[r²SCAN+U] CaAg2CoF6 in P2_1/c, monoclinic: volume of the conventional unit cell = 275.6 Å³, number of formula units Z = 2
[DFT-r2SCAN] TiNiCo2 in P4/mmm, tetragonal (remark: doubtful): unit cell volume = 46.34 Å³, number of formula units Z = 1
[DFT-PBEsol] Ba3LaO4 in I4/mmm: unit-cell volume (16 atoms) = 310.7 Å³
[DFT-PBE] Al2Pb in Fm-3m, cubic: cell volume (Z = 4) = 333.8 Å³
[DFT-PBEsol] HfTiO4 in P-421m: volume of the unit cell (12 atoms) = 136.7 Å³
[MACE-MPA-0 (machine-learned potential)] HfW2MoSi4 in Pm, monoclinic: cell volume V (8 atoms) = 119.4 Å³, volume per atom = 14.92 Å³
[DFT-PBEsol] L10 PtPd in P4/mmm: volume of the conventional unit cell = 29.82 Å³, number of atoms in the cell = 2
[r²SCAN+SOC] TiTa2 in I4/mmm: unit cell volume (Z = 2) = 106.1 Å³, volume per atom = 17.68 Å³
[DFT-r2SCAN] AuCuBr6 in R-3, rhombohedral: unit-cell volume (hexagonal axes) = 647.1 Å³, number of formula units Z = 3, volume per atom = 26.96 Å³
[DFT-PBEsol] VNbCN in Pmm2, orthorhombic: volume of the unit cell (4 atoms) = 39.38 Å³
[HSE06+D3(BJ)] LaSeCl in Pmmn, orthorhombic: volume of the conventional unit cell (6 atoms) = 169.6 Å³
[DFT-r2SCAN] ordered Sr0.5Ca0.5GaSi in P6_3/mmc, hexagonal: conventional cell volume (12 atoms) = 272.5 Å³
[BEEF-vdW] VPd5 in Cmmm, orthorhombic (remark: doubtful): unit-cell volume (Z = 2) = 183.3 Å³, volume per atom = 15.28 Å³
[HSE06+D3] CaMgP2TeSe5 in P1, triclinic: cell volume V = 272.4 Å³, number of atoms in the cell = 10, volume per atom = 27.24 Å³
[PET-OMat-S (machine-learned potential)] MnFeSn2 in Fm-3m, cubic: cell volume V = 247.9 Å³, number of formula units Z = 4, volume per atom = 15.50 Å³
[DFT-r2SCAN] CsCl-type TiRu: cell volume V (2 atoms) = 28.84 Å³
[DFT-r2SCAN] AuIn3Sn in C2/m, monoclinic: volume of the conventional unit cell = 513.2 Å³, number of atoms in the cell = 20, volume per atom = 25.66 Å³
[DFT (LDA)] face-centered cubic Ti: unit cell volume = 64.13 Å³, number of atoms in the cell = 4
[DFT-PBE] CoNiSn2 in Pmm2, orthorhombic: unit cell volume = 67.06 Å³, number of formula units Z = 1
[PET-MAD-S 1.6 (machine-learned potential)] In5GaAlAsSb6 in Cm: unit cell volume = 900.0 Å³, number of atoms in the cell = 28, volume per atom = 32.14 Å³
[SevenNet-l3i5 (machine-learned potential)] SrAlInSnO6 in R3: unit cell volume (hexagonal axes) = 380.6 Å³, number of formula units Z = 3, volume per atom = 12.69 Å³
[GFN1-xTB (tight binding)] Ga5AlP2As4 in Pmm2, orthorhombic: cell volume V (Z = 1) = 277.0 Å³
[r²SCAN+rVV10] RbNaHfBr6 in P-31c, trigonal: unit cell volume (Z = 2) = 642.6 Å³
[DFT-r2SCAN] SrHfP2O8 in P-3m1, trigonal: unit-cell volume (12 atoms) = 166.0 Å³
[r²SCAN+rVV10] AcBr3 in P6_3/m, hexagonal: cell volume = 266.6 Å³, number of atoms in the cell = 8
[DFT-PBEsol] Hg3Ag in Cmmm, orthorhombic: unit cell volume = 167.7 Å³, number of atoms in the cell = 8, volume per atom = 20.96 Å³
[MACE-MPA-0 (machine-learned potential)] SnSi7 in P-43m, cubic: conventional cell volume = 177.8 Å³, number of formula units Z = 1
[DFT-HSE06] Bi2Si2O7 in C2/m, monoclinic: conventional cell volume (Z = 2) = 306.4 Å³
[DFT-r2SCAN] Mo7Ni in Im-3m, cubic: unit cell volume (Z = 2) = 241.8 Å³, volume per atom = 15.11 Å³
[DFT-r2SCAN] Nb4Si3 in Pnma: volume of the unit cell = 886.5 Å³, number of atoms in the cell = 56
[PBE+D3(BJ)] SnCl4 in P2/c (remark: doubtful): unit cell volume = 269.6 Å³, number of formula units Z = 2, volume per atom = 26.96 Å³
[DFT-PBEsol] TaNbW2 in Pmmm, orthorhombic: unit cell volume = 65.90 Å³, number of formula units Z = 1